When NaScS$_{2}$O$_{8}$ in C2/m is calculated with r2SCAN+rVV10, the formation energy is -2.21 eV/atom.